DFT results

A vacancy on the Cd sublattice (VCd) in wurtzite cadmium(II) selenide was studied in r²SCAN+rVV10 with HSE06 band edges (remark: further charges may be stable), where its number of unpaired electrons in the +2 charge state equals 0.00, its number of unpaired electrons in the -1 charge state equals 1 and its number of unpaired electrons in the -2 charge state equals 0.00.

A vacancy on the O sublattice (VO) in barium trimolybdate (BaMo3O10) (P21/c, no. 14) (4e Wyckoff site, (x, y, z) = (0.11, 0.61, 0.66)) was studied in r²SCAN with HSE06 band edges (remark: further charges may be stable), where its number of unpaired electrons in the +2 charge state equals 0.00 and its number of unpaired electrons in the +1 charge state equals 1.